With r2SCAN, we obtain for CsBa3Ge24 (Fm-3m) a unit cell volume of 2855 Å³, a number of atoms in the cell of 112 and a volume per atom of 25.49 Å³.
Calculations on hcp Ho with HSE06 yield a unit cell volume of 64.78 Å³ and a number of atoms in the cell of 2.
With PBEsol, we obtain for Sr2TiN2Cl2 (I4/mmm) a unit cell volume (Z = 2) of 248.9 Å³ and a volume per atom of 17.78 Å³.
With SevenNet-l3i5 (machine-learned potential), we obtain for HfTe (Pnma, orthorhombic) a unit cell volume (8 atoms) of 192.7 Å³ and a volume per atom of 24.08 Å³.
With r2SCAN, we obtain for CsHBr$_{2}$ (C2/m, monoclinic) a unit cell volume of 262.3 Å³ and a number of formula units Z of 2.
With SevenNet-l3i5 (machine-learned potential), we obtain for Na$_{2}$SnZrS$_{4}$ (P2/m, monoclinic) a unit cell volume (8 atoms) of 182.6 Å³ and a volume per atom of 22.83 Å³.
With r2SCAN, we obtain for wurtzite BAs (P63mc) a unit cell volume of 54.69 Å³ and a number of atoms in the cell of 4.
With LDA, we obtain for Bi (C2/m) a unit cell volume of 127.3 Å³ and a number of atoms in the cell of 4.
With HSEsol, we obtain for Bi2Mg23Hg8Te31 (Pm) a unit cell volume (64 atoms) of 2157 Å³.
Calculations on Cd$_{2}$AsCl (R$\bar{3}$m, rhombohedral) with AM05 yield a unit cell volume (hexagonal axes, Z = 3) of 279.4 Å³.
With PBEsol, we obtain for Ba$_{2}$TiSnO$_{6}$ (P4/mmm, tetragonal) a unit cell volume of 133.3 Å³, a number of formula units Z of 1 and a volume per atom of 13.33 Å³.
Calculations on LaN (P6$_{3}$/mmc, hexagonal) with PBEsol yield a unit cell volume (Z = 2) of 71.56 Å³ and a volume per atom of 17.89 Å³.